Within MACE-MPA-0+D3(BJ) (machine-learned potential), sulvanite-type copper vanadium selenide is found to have a unit cell volume (Z = 1) of 165.6 Å³ and a volume per atom of 20.70 Å³. face-centered cubic elemental tantalum was studied in PBE, where its conventional cell volume (4 atoms) equals 75.10 Å³.